crystal	symmetry	method	result
tetragonal Cs2MgZnAs2	P-4m2, tetragonal	r2SCAN+rVV10	density 4.87 g/cm3; signed distance to the hull of all other phases (positive above) 9 meV per atom; energy of cohesion 2.57 eV/atom
rhombohedral CuPd4O8	R3m, rhombohedral	GGA-PBEsol	density 6.466 g/cm3; average nearest-neighbor distance ⟨d_NN⟩ 2.009 Å; length of lattice vector a 6.098 Å; c 14.77 Å; avg. distance from Cu to its 4 NNs 2.009 Å; avg. distance from Pd to its 4 NNs 2.030 Å
rhombohedral calcium iridate	R-3c, rhombohedral	r²SCAN	density 8.09 g/cm3
Zr4InGe7	I-4m2	r²SCAN	density 7.32 g/cm3; signed distance to the hull of all other phases (positive above) 21 meV per atom; energy of cohesion 4.95 eV/atom; D(E_F) 0.23 per eV per atom